Computed values

Be2Cd3SSe4 (I-4m2), -3% biaxial strain in the (001) plane
functional: DFT (r2SCAN)
theoretical energy band gap: 1.36 eV

IrV₉(100) surface (C2/m, #12), 18.0 Å film
functional: vdW-DF2
theoretical energy band gap: 0.00 eV

Li₄MnO₁₂SnW₂ (P1, #1)
functional: hybrid DFT (HSE06)
theoretical energy band gap: 2.80 eV

HfPo (Fm3̄m, #225)
functional: hybrid DFT (HSE06)
theoretical energy band gap: 0.00 eV

AlSe₃TeTlZn (P1, #1), -1% biaxial strain in the (001) plane
functional: TASK
theoretical energy band gap: 1.13 eV

BeCd₃S₂Se₂ (R3m, #160), -0.5% biaxial strain in the (10-10) plane
functional: RS-DDH
theoretical energy band gap: 2.02 eV

CaRhNiSi2 (I-4m2), +2.4% uniaxial strain along [110]
functional: AM05
theoretical energy band gap: 0.00 eV

Gd1.25La0.75CuO4 (I4/mmm), random alloy
functional: hybrid DFT (HSE06)
theoretical energy band gap: 2.40 eV

In₃Zn₂ (P3̄m1, #164)
functional: N12
theoretical energy band gap: 0.00 eV

AsMoPTa (Imm2, #44), on the lattice of TaNbAsP
functional: HISS
theoretical energy band gap: 0.00 eV

Br₃F₃Tc₂ (P2/c, #13)
functional: r²SCAN+rVV10
theoretical energy band gap: 1.49 eV

BaPdTeO6 (P312)
functional: hybrid DFT (HSE06)
theoretical energy band gap: 3.32 eV

Hf₃Si₄Ta₄Ti (Amm2, #38), -1% biaxial strain in the (001) plane
functional: hybrid DFT (HSE06)
theoretical energy band gap: 0.00 eV

anosovite-type tantalum(V) nitride, -3% uniaxial strain along [100]
functional: DFT (r2SCAN)
theoretical energy band gap: 1.75 eV

C₂TiZr₂ (P4/mbm, #127)
functional: PBEsol+DMFT
theoretical energy band gap: 0.00 eV

Ce₃Cs₂S₆ (C2/m, #12)
functional: hybrid DFT (HSE06)
theoretical energy band gap: 1.39 eV